First-principles data

titanium/germanium(110)
functional: r2SCAN with HSE06 band edges
barrier height ΦBn: 0.526 eV
barrier height ΦBp: 0.126 eV
experiment: Ti on Ge: Schottky barrier for electrons 0.56 eV (n-type)

technetium(10-11) on top of cubic lanthanum aluminate (110)
functional: r2SCAN+rVV10 with HSE06 band edges
remark: this method failed a lab check: a barrier's change between two metals on one substrate
barrier height ΦBn: 0.97 eV
barrier height ΦBp: 3.90 eV

titanium(10-11) on top of strontium titanate (100)
functional: r2SCAN+rVV10 with HSE06 band edges
remark: this method failed a lab check: a barrier's change between two metals on one substrate
barrier height ΦBn: 0.184 eV
barrier height ΦBp: 3.15 eV

α-FeSi2/silicon(111), with In segregation
functional: r2SCAN with HSE06 band edges
remark: this method failed its lab check
barrier height ΦBn: 0.67 eV
barrier height ΦBp: 0.45 eV

nickel disilicide/silicon(100), with Pt segregation
functional: r2SCAN with HSE06 band edges
remark: this method failed its lab check
barrier height ΦBn: 0.24 eV
barrier height ΦBp: 0.88 eV

LaZn5/6H-SiC(0001)
functional: r2SCAN with HSE06 band edges
remark: this method failed its lab check
barrier height ΦBn: 0.88 eV
barrier height ΦBp: 2.03 eV

CuPd(110) coating on baddeleyite-type hafnium oxide (001)
functional: r2SCAN+rVV10 with HSE06 band edges
barrier height ΦBn: 1.95 eV

amorphous Y0.8Sr0.2O1.4 on Si
functional: r2SCAN with hybrid band edges
remark: a learned potential made the glass; this method failed its lab check
conduction-band offset ΔEc (barrier for electrons): 1.334 eV
valence-band offset ΔEv (barrier for holes): 2.851 eV

palladium(111)/ML zirconium disulfide contact
functional: r2SCAN+rVV10 with HSE06 band edges
remark: this method failed a lab check: a barrier's change between two contacts, against spectra
barrier height ΦBn: 0.598 eV
barrier height ΦBp: 1.388 eV

lead(100)/ML bismuth oxybromide contact
functional: r2SCAN+rVV10 with HSE06 band edges
remark: this method failed a lab check: a barrier's change between two contacts, against spectra
barrier height ΦBn: -0.363 eV
barrier height ΦBp: 3.47 eV

chromium(110) coating on lanthanum scandate (001)
functional: r2SCAN+rVV10 with HSE06 band edges
barrier height ΦBn: 1.24 eV

hexagonal carbon(0001) on top of silver orthosilicate (101)
functional: r2SCAN+rVV10 with HSE06 band edges
remark: this method failed a lab check: a barrier's change between two metals on one substrate
barrier height ΦBn: 0.904 eV
barrier height ΦBp: 0.894 eV

Fm-3m HoS(100) on P41212 TeO2(100)
functional: r2SCAN+rVV10 with HSE06 band edges
remark: this method failed a lab check: a barrier's change between two metals on one substrate; 4f levels left out
barrier height ΦBn: 0.84 eV
barrier height ΦBp: 3.29 eV

Pm-3m HoTl(110) on Fd-3m La2Hf2O7(110)
functional: r2SCAN+rVV10 with HSE06 band edges
remark: this method failed a lab check: a barrier's change between two metals on one substrate; 4f levels left out
barrier height ΦBn: 1.64 eV
barrier height ΦBp: 4.27 eV

tin(110) on top of barium orthostannate (001)
functional: r2SCAN+rVV10 with HSE06 band edges
remark: this method failed a lab check: a barrier's change between two metals on one substrate
barrier height ΦBn: 0.869 eV
barrier height ΦBp: 3.55 eV

molybdenum/cadmium selenide (0001)
functional: r2SCAN with HSE06 band edges
remark: this method failed a lab check: a barrier's change between two contacts on one III–V crystal; this method failed a lab check: a barrier's change between two nitrides or other such compounds on Si or Ge
barrier height ΦBn: -0.556 eV
barrier height ΦBp: 1.97 eV